DFT results

* AlGaS3 (Imma, #74): DFT (PBEsol) unit cell volume 359.2 Å³, number of atoms in the cell 20